When AuNiS2 in No. 15 is calculated with PBEsol+DMFT, the γ is 7.868 mJ/(mol K²).
We ran r2SCAN on RuB in P63/mmc and found that its lowest zone-centre optic mode frequency (negative when imaginary) is 148.6 1/cm, its αV/3 (300 K) is 5.863 ×10⁻⁶ K⁻¹, its CTE perpendicular to c at 300 K is 6.209 ×10⁻⁶ K⁻¹, its linear thermal expansion coefficient parallel to the c axis at 300 K is 5.170 ×10⁻⁶ K⁻¹, its average Grüneisen parameter at 300 K is 1.787 and its isobaric heat capacity at 300 K is 38.72 J/(mol K).
When GdCoGa2 in No. 63 (double counting: fixed, bands: pbesol, kelvin: 600) is calculated with PBEsol+DMFT at 600 K with a fixed double counting, the spectral weight on magnetic ions normalised to the total at the poorer edge of the DMFT energy gap, assigned 0 if there is no gap or a broad band sets it is 0.00 % and the electronic heat capacity coefficient by DMFT is 10.08 mJ/(mol K²).
We ran r2SCAN on YCoC2 in No. 38 and found that its distance to the convex hull is 5 meV/atom, its cohesive energy (E_coh) is 6.40 eV/atom, its N(EF) is 0.35 per eV per atom, its bare Sommerfeld coefficient is 3.32 mJ/(mol K²) and its mass density is 5.98 g cm⁻³.
When Ba2SrAl2As4 in No. 12 is calculated with r2SCAN, the lowest zone-centre optic mode frequency (negative when imaginary) is 53.12 1/cm, the αV/3 (300 K) is 13.91 ×10⁻⁶ K⁻¹, the average Grüneisen parameter at 300 K is 1.189, the isobaric heat capacity at 300 K is 215.37 J/(mol K) and the entropy at 298.15 K is 335.43 J/(mol K).
We ran PBEsol+DMFT on the (11-20) surface of IrRh2Pt in R-3m (4.1 Å film) and found that its γ is 38.696 mJ/(mol K²).
We ran r2SCAN on V2MoRu5 in Fmm2 and found that its distance to the convex hull is 95 meV/atom, its cohesive energy (E_coh) is 5.92 eV/atom, its N(EF) is 0.89 per eV per atom, its bare Sommerfeld coefficient is 16.88 mJ/(mol K²) and its mass density is 10.57 g cm⁻³.
When InAlTe3 in No. 161 is calculated with PBEsol, the lowest zone-centre optic mode frequency (negative when imaginary) is 46.92 1/cm, the αV/3 (300 K) is 11.80 ×10⁻⁶ K⁻¹, the average Grüneisen parameter at 300 K is 1.323, the isobaric heat capacity at 300 K is 122.15 J/(mol K) and the entropy at 298.15 K is 214.05 J/(mol K).
We ran PBEsol+DMFT on TiGa2Al3 in No. 115 and found that its γ is 4.824 mJ/(mol K²).
We ran PBEsol+DMFT on TiWPtAl3 in No. 38 and found that its γ is 4.008 mJ/(mol K²).
We ran r2SCAN on SrLaAu10 in No. 47 and found that its distance to the convex hull is 34 meV/atom, its cohesive energy (E_coh) is 3.82 eV/atom, its N(EF) is 0.44 per eV per atom, its bare Sommerfeld coefficient is 12.4 mJ/(mol K²), its mass density is 14.35 g cm⁻³ and its formation energy with SOC is -0.501 eV/atom.
When InGa2Sb3 in No. 44 is calculated with PET-OMAD-S (machine-learned potential), the lowest zone-centre optic mode frequency (negative when imaginary) is 41.06 1/cm, the αV/3 (300 K) is 6.191 ×10⁻⁶ K⁻¹, the average Grüneisen parameter at 300 K is 0.645, the isobaric heat capacity at 300 K is 144.36 J/(mol K) and the entropy at 298.15 K is 248.22 J/(mol K).
When Zr2Ti2C3 in No. 166 is calculated with PBEsol+DMFT, the γ is 12.404 mJ/(mol K²).
We ran r2SCAN+rVV10 on melt-quenched amorphous AgSe (atomic ratio Ag:Se = 25:75) (remark: a learned potential made the glass) and found that its vibrational entropy (300 K) is 5.50 k_B per atom and its E_ZPE is 21.5 meV/atom.
We ran r2SCAN on Nb12Sn3Sb in No. 47 and found that its distance to the convex hull is 1 meV/atom, its cohesive energy (E_coh) is 5.85 eV/atom, its N(EF) is 1.43 per eV per atom, its bare Sommerfeld coefficient is 54.1 mJ/(mol K²), its mass density is 8.89 g cm⁻³ and its formation energy with SOC is -0.261 eV/atom.
We ran r2SCAN on Hf4Co2In5 in P2/m and found that its distance to the convex hull is 0.0 meV/atom, its cohesive energy (E_coh) is 4.60 eV/atom, its N(EF) is 0.28 per eV per atom, its bare Sommerfeld coefficient is 7.3 mJ/(mol K²), its mass density is 10.7 g cm⁻³ and its formation energy with SOC is -0.346 eV/atom.